DFT results

## TaLaBa2O6 in R-3, No. 148, +2.4% uniaxial strain along [1-100], other dimensions held
r²SCAN results
stress along the uniaxial loading direction (positive for tension): 4.644 GPa